First-principles data

FeCu2Zn8 (C2/m); r²SCAN; avg. Bader charge (Fe) 0.07 e; avg. Bader charge (Cu) -0.18 e; avg. Bader charge (Zn) 0.04 e
anti-ThCr2Si2-type Gd$_{2}$BiO$_{2}$(001)/cubic ZnSe(110) Schottky contact; r2SCAN+rVV10 with HSE06 band edges (remark: this method failed a lab check: a barrier's change between two metals on one substrate; 4f levels left out); electron barrier height -0.00963 eV; hole barrier height 2.35 eV
Nb2 Pd1 Se6 (C2/m, no. 12); r2SCAN+rVV10; exfoliation energy 23.0 meV/Å²; energy of exfoliation 82 meV/atom; monolayer DOS at E$_{F}$ 0.17 per eV per atom; single-layer band overlap 0.38 eV; monolayer work function 5.35 eV
Mg1 Rh9 W2 (P4/mmm, no. 123); r²SCAN; ε″ (interband, 3 eV) 26; ε″ (interband, 5 eV) 7.4
Sc5TiRh6 (Cmmm); r²SCAN (remark: metallic, and in good metals electrons carry most of the heat); bulk-to-shear modulus ratio 3.15; v$_{l}$ 5.42 km/s; shear sound velocity 2.56 km/s; average sound speed v$_{avg}$ 2.88 km/s; θ$_{Debye}$ 338 K; minimum lattice thermal conductivity 0.91 W/m-K
Nb(100)/GeS monolayer junction; r2SCAN+rVV10 (remark: the sheet didn't stay whole); rigid work of separation 4.21 J/m2; out-of-plane spacing between the 2D layer and the electrode 1.70 Å; WF of the contact 3.65 eV; sheet-induced vacuum level shift 0.511 eV
BiScSe (Pnma); r²SCAN; magnetic moment 0.00 μB per atom
Pd1 Y1 (Cmcm, no. 63), +2.4% [010] uniaxial strain; HSE03 (remark: doubtful); strain energy per atom 3.051 meV/atom
Ni5 P4 Ti3 (Pm, no. 6); r²SCAN; unscreened plasma energy of the conduction electrons 1.61 eV; smallest principal Drude plasma energy ħω_p 1.48 eV; lowest volume plasmon energy E$_{p}$ 21.03 eV; absorptance averaged over the solar spectrum in the opaque limit 47 %; luminous transmittance T$_{lum}$ for a 10 nm thin film 24 %; width of the hyperbolic region 0.00 eV
(101) Co4 Ge7 Zr4 surface (I4/mmm, no. 139), terminated by 2 Co over ZrGe$_{3}$; r²SCAN; electron work function 4.30 eV
diphosphorus trisulfide (P2$_{1}$/c, no. 14), scheme: MBD, parts: layers; HSE06 without dispersion (on r2SCAN+rVV10's structures); HSE06 exfoliation energy without dispersion correction -2.7 meV/Å²
C3 Mo1 Ta2 V1 (R3m, no. 160); GGA-PBEsol (remark: without LO-TO splitting); highest optical phonon frequency at Γ 712 1/cm